{"compound": "PrSbTe", "space_group": "Pnma", "method": "DFT (PBE)", "density [g/cm³]": 6.97, "energy above competing phases [meV/atom]": 19}
{"compound": "BaSrOs₂O₆", "space_group": "P4/mmm", "method": "DFT (r2SCAN)", "density [g/cm³]": 9.15, "energy above competing phases [meV/atom]": 110, "cohesive energy [eV/atom]": 5.62, "states at Fermi level [per eV per atom]": 0.18}
{"compound": "In₂GaAuSb₄", "space_group": "R3m", "method": "DFT (PBE)", "density [g/cm³]": 6.159, "mean distance to the nearest neighbour [Å]": 2.747, "lattice constant a [Å]": 4.508, "lattice constant c [Å]": 45.20, "mean distance from the Au site to its 4 nearest neighbours [Å]": 2.725}
{"compound": "Pa₂USn", "space_group": "P4/mmm", "method": "DFT (r2SCAN)", "density [g/cm³]": 14.01, "energy above competing phases [meV/atom]": 32, "cohesive energy [eV/atom]": 5.53, "states at Fermi level [per eV per atom]": 1.50}
{"compound": "Ba5Ta2O10", "space_group": "C2/m", "method": "DFT (r2SCAN)", "density [g/cm³]": 6.39, "cohesive energy [eV/atom]": 6.27}
{"compound": "RbCu2P", "space_group": "R-3m", "method": "DFT (r2SCAN)", "density [g/cm³]": 4.64, "energy above competing phases [meV/atom]": 108, "cohesive energy [eV/atom]": 3.18, "states at Fermi level [per eV per atom]": 0.15}
{"compound": "Ti₄RuSi₃", "space_group": "I4/mcm", "method": "DFT (PBE)", "density [g/cm³]": 5.27, "energy above competing phases [meV/atom]": 80, "cohesive energy [eV/atom]": 5.93, "states at Fermi level [per eV per atom]": 0.83}
{"compound": "MgRuSn4", "space_group": "I4/mcm", "method": "DFT (r2SCAN)", "density [g/cm³]": 7.68, "energy above competing phases [meV/atom]": -18, "cohesive energy [eV/atom]": 3.68, "states at Fermi level [per eV per atom]": 0.22}